crystal & space group & theory & result & observed \\
\hline
Sc2MgC & P-3m1 & DFT (r2SCAN) & density 2.74 g/cm³; energy above competing phases -6 meV/atom; cohesive energy 4.79 eV/atom; states at Fermi level 0.57 per eV per atom & - \\
CdMn2O4 & I41/amd & r2SCAN+U & density 5.66 g/cm³; energy above competing phases -22 meV/atom & - \\
Na2Be2O3 & C2/m & DFT (r2SCAN) & density 2.79 g/cm³; energy above competing phases 17 meV/atom; cohesive energy 4.93 eV/atom & - \\
Al2BP3 & Imm2 & DFT (PBEsol) & density 2.546 g/cm³; mean distance to the nearest neighbour 2.113 Å; lattice constant a 3.584 Å; lattice constant b 10.94 Å; lattice constant c 5.249 Å; mean distance from B to its 4 nearest neighbours 2.033 Å & - \\
K2SiO3 (potassium metasilicate) & Cmcm & r2SCAN+rVV10 & density 2.63 g/cm³; cohesive energy 5.09 eV/atom & K2SiO3 (phase not stated): density 2.27 g/cm³ \\
Sc8Rh & P-62m & DFT (PBE) & density 3.72 g/cm³; energy above competing phases 22 meV/atom; cohesive energy 4.51 eV/atom; states at Fermi level 1.24 per eV per atom & - \\
UNi2B2 & I4/mmm & DFT (r2SCAN) & density 10.47 g/cm³; cohesive energy 5.75 eV/atom; states at Fermi level 0.70 per eV per atom & - \\
MnRh2P & Fm-3m & DFT (r2SCAN) & density 9.05 g/cm³; energy above competing phases 294 meV/atom; cohesive energy 4.78 eV/atom; states at Fermi level 0.30 per eV per atom & - \\